Simulation summary

When a Te vacancy defect in Zn₂TeSe (R3m) (growth conditions giving the lowest defect formation energy) is calculated with r2SCAN+rVV10 with HSE06 band edges, the defect formation energy with E_F halfway between the VBM and CBM is 2.02 eV.
When Y substituting for Zr adjacent to Ga substituting for Zr in monoclinic zirconium(IV) oxide is calculated with HSE06, the E_bind (> 0 is attractive) for Ga_Zr⁻¹ + Y_Zr⁻¹ -> (Ga_Zr–Y_Zr)⁻² is 0.03 eV.
When IrAgCu3 (Cm) is calculated with HSE06, the formation enthalpy is 0.10 eV per atom.
When Se substituting for O (next to 2 Sn) in K2NiF4-type dibarium stannate (1 in every 20 substituted) is calculated with HSE06, the calculated maximum gap around the Fermi energy is 3.646 eV and the calculated electronic gap between occupied and empty levels is 3.646 eV.
When a Sn vacancy defect in tin(II) oxide carbodiimide (Pccn) (reservoirs: phases into which the host would decompose) is calculated with r2SCAN with HSE06 band edges, the defect formation energy with E_F halfway between the VBM and CBM is 0.64 eV.
When Cs₂NbV₃F₁₂ (cesium niobium vanadium fluoride) (R3̄m) is calculated with r2SCAN+U, the site-projected magnetic moment of Nb is 0.82 Bohr magnetons and the site-projected magnetic moment of V is 2.12 Bohr magnetons.
When N substituting for S in palladium thiophosphate (P3̄m1) (crystallographic site 6i, (x, y, z) = (0.18, 0.82, 0.19)) is calculated with r2SCAN+rVV10 with HSE06 band edges, the ZPL position for electron capture by a center of charge 0 is 1.43 eV, the reorganization energy for electron capture by the q = 0 defect is 0.29 eV, the average phonon energy ⟨ħω⟩ for electron trapping at a defect of charge 0 is 49 meV, the Huang–Rhys factor (lower bound) for electron capture in the 0 charge state is 5.9, the classical NMP barrier (e⁻ capture, initial charge state 0) is 1.13 eV and the luminescence peak if a centre of charge 0 captures an electron radiatively is 1.14 eV.
When HgPb3Se4 (P-43m) is calculated with HSE06, the average volume per atom is 37.4 Å^3/atom.